DFT results

We ran r2SCAN on Mg2Ag3In (Cmmm) and found that its E_hull is 13 meV per atom, its crystal binding energy relative to isolated atoms is 2.57 eV per atom, its electronic DOS g(EF) is 0.23 per eV per atom, its unrenormalized Sommerfeld coefficient γ0 is 3.18 mJ/(mol K²) and its mass density is 7.27 g cm⁻³.

When La2Pd3CuGe4 (P-4m2) is calculated with r2SCAN, the E_hull is 16 meV per atom, the crystal binding energy relative to isolated atoms is 4.76 eV per atom, the electronic DOS g(EF) is 0.44 per eV per atom, the unrenormalized Sommerfeld coefficient γ0 is 10.3 mJ/(mol K²) and the mass density is 8.22 g cm⁻³.

When tetragonal CaSc₂Au₃ (P4/mmm) is calculated with r2SCAN, the E_hull is 7 meV per atom, the crystal binding energy relative to isolated atoms is 4.25 eV per atom, the electronic DOS g(EF) is 0.60 per eV per atom, the unrenormalized Sommerfeld coefficient γ0 is 8.46 mJ/(mol K²), the mass density is 9.65 g cm⁻³ and the formation energy per atom including spin-orbit coupling is -0.885 eV per atom.

When cubic YPdAgIn (F4̄3m) is calculated with r2SCAN, the E_hull is 60 meV per atom, the crystal binding energy relative to isolated atoms is 3.99 eV per atom, the electronic DOS g(EF) is 0.53 per eV per atom, the unrenormalized Sommerfeld coefficient γ0 is 4.96 mJ/(mol K²) and the mass density is 8.62 g cm⁻³.

We ran r2SCAN on monoclinic VW₂Pt₈ (C2/m) and found that its E_hull is 60 meV per atom, its crystal binding energy relative to isolated atoms is 6.34 eV per atom, its electronic DOS g(EF) is 0.88 per eV per atom, its unrenormalized Sommerfeld coefficient γ0 is 22.9 mJ/(mol K²), its mass density is 19.76 g cm⁻³ and its formation energy per atom including spin-orbit coupling is -0.317 eV per atom.

When UAu2 (P6/mmm) is calculated with r2SCAN, the E_hull is 0.0 meV per atom, the crystal binding energy relative to isolated atoms is 4.59 eV per atom, the electronic DOS g(EF) is 0.39 per eV per atom, the unrenormalized Sommerfeld coefficient γ0 is 2.73 mJ/(mol K²), the mass density is 16.73 g cm⁻³ and the formation energy per atom including spin-orbit coupling is -0.509 eV per atom.

We ran r2SCAN on MoRhIr4 (Cmmm) and found that its E_hull is 41 meV per atom, its crystal binding energy relative to isolated atoms is 6.80 eV per atom, its electronic DOS g(EF) is 0.64 per eV per atom, its unrenormalized Sommerfeld coefficient γ0 is 9.06 mJ/(mol K²), its mass density is 18.76 g cm⁻³ and its formation energy per atom including spin-orbit coupling is -0.209 eV per atom.

We ran r2SCAN on CaZnSn (Pnma) and found that its E_hull is 23 meV per atom, its crystal binding energy relative to isolated atoms is 2.84 eV per atom, its electronic DOS g(EF) is 0.18 per eV per atom, its unrenormalized Sommerfeld coefficient γ0 is 1.26 mJ/(mol K²), its mass density is 5.22 g cm⁻³ and its formation energy per atom including spin-orbit coupling is -0.568 eV per atom.

We ran r2SCAN on Ba3ZrNb2O9 (P-3m1) and found that its E_hull is 13 meV per atom, its crystal binding energy relative to isolated atoms is 6.61 eV per atom, its electronic DOS g(EF) is 0.26 per eV per atom, its unrenormalized Sommerfeld coefficient γ0 is 9.3 mJ/(mol K²) and its mass density is 6.52 g cm⁻³.

When hexagonal BaPt₂Ga (P6₃/mmc) is calculated with r2SCAN, the E_hull is 65 meV per atom, the crystal binding energy relative to isolated atoms is 4.90 eV per atom, the electronic DOS g(EF) is 0.39 per eV per atom, the unrenormalized Sommerfeld coefficient γ0 is 3.64 mJ/(mol K²), the mass density is 10.43 g cm⁻³ and the formation energy per atom including spin-orbit coupling is -0.802 eV per atom.

We ran r2SCAN on cubic Mg₃Ni₂₀B₆ (Fm3̄m) and found that its E_hull is 0.0 meV per atom, its crystal binding energy relative to isolated atoms is 4.96 eV per atom, its electronic DOS g(EF) is 0.46 per eV per atom, its unrenormalized Sommerfeld coefficient γ0 is 31.6 mJ/(mol K²) and its mass density is 7.60 g cm⁻³.

We ran r2SCAN on orthorhombic BaLaAg₂ (Pmn2₁) and found that its E_hull is 33 meV per atom, its crystal binding energy relative to isolated atoms is 3.16 eV per atom, its electronic DOS g(EF) is 0.90 per eV per atom, its unrenormalized Sommerfeld coefficient γ0 is 8.48 mJ/(mol K²) and its mass density is 6.38 g cm⁻³.

We ran r2SCAN on Ca5Pt3 (I4/mcm) and found that its E_hull is 33 meV per atom, its crystal binding energy relative to isolated atoms is 4.28 eV per atom, its electronic DOS g(EF) is 0.30 per eV per atom, its unrenormalized Sommerfeld coefficient γ0 is 5.68 mJ/(mol K²), its mass density is 6.74 g cm⁻³ and its formation energy per atom including spin-orbit coupling is -0.805 eV per atom.

When orthorhombic Rh₆Zn₅Ga (Cmmm) is calculated with r2SCAN, the E_hull is 0.0 meV per atom, the crystal binding energy relative to isolated atoms is 4.09 eV per atom, the electronic DOS g(EF) is 0.38 per eV per atom, the unrenormalized Sommerfeld coefficient γ0 is 10.9 mJ/(mol K²) and the mass density is 10.54 g cm⁻³.

When triclinic Na₅W₁₄O₄₄ (P1̄) is calculated with r²SCAN+U, the E_hull is 10 meV per atom, the electronic DOS g(EF) is 0.05 per eV per atom, the unrenormalized Sommerfeld coefficient γ0 is 6.9 mJ/(mol K²), the mass density is 6.63 g cm⁻³ and the density of states at the Fermi level with spin-orbit coupling is 0.08 per eV per atom.

We ran r2SCAN on tetragonal Y₂IrAl₇Ge₄ (P4̄2₁m) and found that its E_hull is 19 meV per atom, its crystal binding energy relative to isolated atoms is 4.55 eV per atom, its electronic DOS g(EF) is 0.18 per eV per atom, its unrenormalized Sommerfeld coefficient γ0 is 6.0 mJ/(mol K²), its mass density is 5.30 g cm⁻³ and its formation energy per atom including spin-orbit coupling is -0.550 eV per atom.